1. CsO4I [F-43m]: LDA formation energy per atom -0.7 eV per atom
2. CuAuSrGe2 [I-4m2, #119]: HSE06 formation energy per atom -0.4 eV per atom
3. orthorhombic Sb2O3 [Pccn, #56]: r2SCAN formation energy per atom -1.4 eV per atom [experimental value: formation enthalpy -165.4 kcal/mol, or -1.434 eV/atom (I, orthorhombic, 298 K)]
4. Bi2STeI2 [P3m1]: rVV10 formation energy per atom -0.6 eV per atom